[DFT-r2SCAN] CaIrO3-type aluminum oxide (Cmcm), P = 6 GPa: mean electron effective mass = 0.39 electron masses
[r2SCAN+rVV10] mercury(I) chloride (I4/mmm): mean electron effective mass = 0.61 electron masses
[DFT-r2SCAN] Na2CdHfSe2Te2 (Fmm2) (remark: doubtful): mean electron effective mass = 0.48 electron masses
[DFT-PBEsol] TiSiO4 (I-4) (remark: doubtful): mean electron effective mass = 3.52 electron masses